Computed values

rhombohedral NbLiO3 (R3c), [0001], [1-100] shear strain component = +3.6% | DFT (r2SCAN) | lowest optical phonon at the zone centre (negative if imaginary): 155.2 cm⁻¹ | mean electronic relative permittivity: 4.883 | long-wavelength refractive index (mean over directions): 2.210; vs measured: unstrained NbLiO3 (R3c): electronic permittivity = 4.5 (single crystal, at 1060 nm, square of refractive index at 1.06 um), refractive index = 2.23
ordered Ga0.5Al0.5N (P4/mmm), under uniaxial strain of +3% in the [100] direction | DFT (r2SCAN) (remark: doubtful: the differences between the cells may be largely numerical noise or rounding) | lowest optical phonon at the zone centre (negative if imaginary): 195.7 cm⁻¹
ordered Hf0.5Zr0.5O2 (Cmmm), interstitial hydrogen (H_i) | DD-RSH-CAM (remark: further charges may be stable) | transition level above valence band (+1/-1): 4.96 eV | transition level below conduction band (+1/-1): 1.49 eV
yttrium scandium indium nitride (YSc2InN4) (I4/mmm) | DFT (r2SCAN) (remark: doubtful) | hole mass (harmonic mean over directions): 0.536 m_e
Ba2NF (R3m) | DFT (r2SCAN) | energy above hull: 20 meV/atom | cohesive energy: 4.38 eV/atom | density: 5.62 g/cm³
lithium palladium zirconium oxide (Li4PdZrO6) (C2) | DFT (r2SCAN) | electron density of states mass: 4.9 m_e | effective density of conduction states at 300 K: 2.7e+20 per cm³ | distance to the next conduction band: 0.17 eV | hole mass: 4.0 m_e | hole density of states mass: 7.1 m_e | effective density of valence states at 300 K: 4.7e+20 per cm³
C14H10Cl3NO4 (C2) | r2SCAN+rVV10 | mean Bader charge (C): 0.29 e | mean Bader charge (H): 0.28 e | mean Bader charge (O): -1.26 e | mean Bader charge (N): -1.20 e | mean Bader charge (Cl): -0.21 e
silver magnesium iodide (Ag2MgI4) (P-42m) | PET-MAD-S 1.6 (machine-learned potential) | volume: 37.9 Å³ per atom